r²SCAN+U gives CrVMoO7 (P-1, #2) a vib. free energy (50 K) of 77 meV per atom, a vib. free energy (100 K) of 75 meV per atom, a vib. free energy (200 K) of 66 meV per atom, a vib. free energy (298 K) of 50 meV per atom, a vib. free energy (600 K) of -33 meV per atom and a vib. free energy (1000 K) of -197 meV per atom. r2SCAN predicts that Mg2Pd6Cu (P42/mnm, #136) has a palladium 4d occupation number per atom of 9.5, an occupied Pd 4d band centre relative to E_F of -2.53 eV, a copper 3d occupation number per atom of 9.8 and an occupied Cu 3d band centre relative to E_F of -2.24 eV. r2SCAN gives CaTa4N6 (Cmcm) a Ta–N nearest-neighbor distance of 1.94 Å and a Ca–N nearest-neighbor distance of 2.42 Å. r2SCAN predicts that TiNb2In (P4/mmm, #123) has a plasma frequency ω_p of 4.23 eV, an rms Fermi velocity ⟨v_F²⟩^(1/2) of 3.42 ×10⁵ m/s, a bulk resistivity × electron mean free path of 10.5 ×10⁻¹⁶ Ω m², a lowest free-carrier plasma energy of 3.42 eV, a largest principal plasma frequency of 4.59 eV and an electrical resistivity times electron mean free path (ρ·λ) for transport along the best axis of 9.39 ×10⁻¹⁶ Ω m². r²SCAN+rVV10 predicts that Pt2TeSe (R3m, #160) has an interband ε_2 at 3 eV of 8.4 and an interband ε_2 at 5 eV of 6.5. r²SCAN+rVV10 shifted to the HSE06 gap predicts that P2H (C2/m, #12) has an index of refraction at 589 nm for light polarized 10° from the c-axis of 2.46, a refractive index at 589 nm in a direction 25° from the a axis of 2.95 and an index of refraction along b at a wavelength of 589 nm of 3.05. r2SCAN predicts that a Nb2Ni3Ga(10-11) slab (P63/mmc, #194) has a specific surface energy of 2.4 J m-2. r²SCAN+rVV10 shifted to the HSE06 gap gives Rb2K2ZnAs2 (R-3m) a calculated energy difference ΔE (absorption onset minus band gap) of 0.78 eV, a direct absorption edge (α = 10 μm⁻¹) of 2.73 eV, a direct absorption coefficient at 589 nm of 0.57 per μm and an ideal PCE at 0.5 μm absorber thickness (direct transitions only) of 13.9 %. r2SCAN predicts that Sn4O(PO4)2 (P21/c, #14) has an elastic constant C44 of 17.7 GPa, an elastic constant C55 of 10.5 GPa, an elastic constant C66 of 26.3 GPa, an elastic constant C15 of 0.9 GPa, an elastic constant C25 of 1.7 GPa and an elastic constant C35 of 6.0 GPa. HSE06+SOC predicts that the In0.25Al0.75As0.625P0.375/GaAs interface on GaAs(001) has an electron barrier from the first layer into the second layer of -0.147 eV, a hole barrier from the first layer into the second layer of -0.522 eV, a calculated band gap E_g of the first layer of 1.97 eV and a calculated band gap E_g of the second layer of 1.30 eV. r²SCAN+rVV10 predicts that amorphous Al0.51Sr0.49O1.255 (remark: a learned potential made the glass) has a density of 3.770 g/cc, an E of 79.271 GPa, an average cation coordination of 5.216, a mean nearest-neighbour bond distance of 2.263 Å and an E_form of -3.232 eV atom⁻¹. r2SCAN predicts that BaZn4Sn12 (Im-3, #204) has a reflectivity (450 nm) of 70 %, a reflectivity (550 nm) of 68 %, a reflectivity (633 nm) of 68 % and a reflectivity (650 nm) of 68 %. HSE06 gives As2Te2O9 (Cc, #9) a calculated energy band gap of 4.5 eV. r²SCAN+rVV10 predicts that CaLaCu (I4mm) has a magnitude of C_Q(La) of 32.7 MHz, a max. NQR freq. (La) of 7.00 MHz, a principal EFG component V_zz at the Cu site of 0.64 ×10²¹ V/m², a quadrupole asymmetry parameter for copper of 0.00, a magnitude of C_Q(Cu) of 3.39 MHz and a max. NQR freq. (Cu) of 1.69 MHz. r²SCAN+rVV10 gives NaBiTeS (R3m, #160) an energy offset between the first and second valence bands of 0.02 eV. HSE06 gives KCuCdS2 (P2/c) a calculated energy band gap of 3.2 eV. r²SCAN+U+rVV10 predicts that Cu5O4Cl (P21/m) has a density of 5.48 g/cc, a formation energy with respect to competing phases of 72 meV per atom and a DOS at E_F of 0.02 per eV per atom. PBEsol gives KNbO3 (Amm2) (+1.6% biaxial strain in the (010) plane) a lowest q = 0 optical phonon frequency ν_opt (minus sign if imaginary) of -178.9 cm^-1, a mean clamped-ion dielectric constant of 5.503 and a n_∞ (orientational average) of 2.346. Experiment gives unstrained KNbO3 (Amm2) an electronic permittivity of 4.69 and a refractive index of 2.33 (at 633 nm). r²SCAN+U gives Cs4NpF10 (I4/m) an E_above_hull of 0.0 meV per atom and a density of 4.52 g/cc. r2SCAN gives Sc4Pd3Cu (P4/mmm) a real part of the dielectric function at 633 nm of -4.9 and a dielectric loss factor ε″ at 633 nm wavelength of 5.4. PBE0-1/3 gives zinc blende SiGe (under an applied pressure of 3 GPa) a calculated E_g (direct) of 4.231 eV. r2SCAN predicts that MoPd4Au (Pmmm, #47) has a G of 74.5 GPa, an E of 199 GPa, a Poisson ratio of 0.33, a density of 13 g/cc, a hydrostatic bulk modulus of 201 GPa and a universal anisotropy index A^U of 0.66. r²SCAN+SOC gives n-type carriers in β-SnSe (Cmcm, #63) (remark: The undoped crystal's own electrons and holes change the coefficient by 10 μV/K or more up to 10¹⁹ per cm³ at 600 K and up to 10¹⁹ at 900 K, and the second set's often at heavier doping and lower temperature too. Those values, of which some even have their sign reversed, hang on the gap, and on giving electrons and holes the same relaxation time. r2SCAN usually makes a gap too narrow. HSE06 gives these bands a gap of 0.45 eV) a Seebeck coefficient at 900 K and a carrier concentration of 1e+18 cm⁻³ of 10 uV/K, a Seebeck coefficient at 900 K and a carrier concentration of 1e+19 cm⁻³ of -171 uV/K and a Seebeck coefficient at 900 K and a carrier concentration of 1e+20 cm⁻³ of -169 uV/K. r2SCAN gives Sc2Ni3IrGe4 (P-4m2) a scandium 3d occupation number per atom of 1.9, an occupied Sc 3d band centre relative to E_F of -2.25 eV, a nickel 3d occupation number per atom of 8.9, an occupied Ni 3d band centre relative to E_F of -2.46 eV, an iridium 5d occupation number per atom of 8.1 and an occupied Ir 5d band centre relative to E_F of -3.47 eV.